DFT results

Task: estimate the r2SCAN meta-GGA result for Tl3TaS4 (I-43m).
Answer: volume of the conventional unit cell 464.7 Å³, number of formula units Z 2 and volume per atom 29.04 Å³

Q: What does r²SCAN+D3(BJ) give for Sc2BiSbSe4Te2 (Cm)?
A: The volume of the conventional unit cell is 555.7 Å³, the number of atoms in the cell is 20 and the volume per atom is 27.78 Å³.